crystal; symmetry; system; method; remark; result
orthorhombic In2Ga4AlP7; Imm2, orthorhombic; -; DFT-LDA; -; hole mass (harmonic mean over directions) 0.217 m_e
tetragonal BaSe2S; P-42_1m, tetragonal; -; r2SCAN meta-GGA; -; hole mass (harmonic mean over directions) 0.976 m_e
Mg4SSeTe2; P3m1; -; rSCAN; -; hole mass (harmonic mean over directions) 0.555 m_e
triclinic Cu2AlInSeSTe2; P1, triclinic; -; r2SCAN meta-GGA; -; "hole mass (harmonic mean over directions) 0.298 m_e; highest zone-centre vibration of the computed cell 378.5 cm⁻¹; energy of mixing from Cu2Al2SeSTe2 and Cu2In2SeSTe2 in the C2 structure 3.074 meV/atom"
LaYO3; P-6m2; +1.6% biaxial strain in the (0001) plane, other dimensions held; DFT-LDA; -; "hole mass (harmonic mean over directions) 1.567 m_e; energy relative to the unstrained cell 6.951 meV/atom; mean in-plane stress, positive in tension 3.613 GPa"
trigonal K3ScNb2O8; P-3m1, trigonal; -; GGA-PBEsol; -; "hole mass (harmonic mean over directions) 2.798 m_e; shear modulus (Hill average) 27.72 GPa; Young's modulus (Hill average) 69.60 GPa; elastic constant C11 107.9 GPa; elastic constant C12 31.49 GPa"
ScInN2; Cm; -; mBJ; doubtful; hole mass (harmonic mean over directions) 2.056 m_e
Ga2Al2NP3; P3m1; -; TASK; -; hole mass (harmonic mean over directions) 0.361 m_e
C14H12F4Br2N2; P21/c; -; rVV10; doubtful: two programs disagree under rVV10; hole mass (harmonic mean over directions) 3.468 m_e
trigonal CaZrP2O8; P-3m1, trigonal; -; MS-PBEl; -; hole mass (harmonic mean over directions) 2.554 m_e
YCd2SbO6; R3; -; r2SCAN+rVV10; -; hole mass (harmonic mean over directions) 2.920 m_e
monoclinic Ge2H12Al2N2; P2_1/c, monoclinic; -; rVV10; -; hole mass (harmonic mean over directions) 1.500 m_e
rhombohedral ScBS3; R-3c, rhombohedral; -; GGA-PBEsol; -; "hole mass (harmonic mean over directions) 0.528 m_e; shear modulus (Hill average) 33.05 GPa; Young's modulus (Hill average) 86.89 GPa; elastic constant C11 145.6 GPa; elastic constant C12 68.75 GPa"
Zn6SSe4Te; P3m1; -; mTASK; -; hole mass (harmonic mean over directions) 0.354 m_e
Ni2CrTaO6; R3; -; GGA-PBEsol; -; "hole mass (harmonic mean over directions) 3.623 m_e; largest spin moment on one atom 2.331 μB"
monoclinic In2Ga2TeSe2S; Pm, monoclinic; -; HSE06+D3(BJ); -; hole mass (harmonic mean over directions) 0.312 m_e
cubic MgTl2ZnF6; Fm-3m, cubic; -; AM05+U; doubtful; hole mass (harmonic mean over directions) 1.659 m_e
WMoS3Se; -; 2D sheet, uniaxial strain ε_yy = +2%, y in-plane and ⊥ shortest lattice vector; mTASK; doubtful; hole mass (harmonic mean over directions) 1.921 m_e
tetragonal Ag5BrI4; I4/mmm, tetragonal; -; GGA-PBEsol; -; "hole mass (harmonic mean over directions) 0.451 m_e; shear modulus (Hill average) 13.38 GPa; Young's modulus (Hill average) 36.69 GPa; elastic constant C11 64.20 GPa; elastic constant C12 43.31 GPa"
K2RbSc3Se6; Cm; -; r2SCAN meta-GGA; doubtful; hole mass (harmonic mean over directions) 0.491 m_e
KBiSSe; R3m; -; GGA-PBEsol; doubtful; hole mass (harmonic mean over directions) 1.580 m_e
monoclinic Mg2TaN3; C2/m, monoclinic; -; r2SCAN+D3(BJ)-ATM; -; hole mass (harmonic mean over directions) 0.517 m_e
MgBi2Te4; R-3m; -; rVV10; -; "hole mass (harmonic mean over directions) 0.192 m_e; shear modulus (Hill average) 18.75 GPa; Young's modulus (Hill average) 47.86 GPa; elastic constant C11 65.80 GPa; elastic constant C12 24.11 GPa"
rhombohedral Li2Cd2PAs; R3m, rhombohedral; -; GGA-PBEsol; doubtful: the gap is so narrow that the bands may be inverted; hole mass (harmonic mean over directions) 0.071 m_e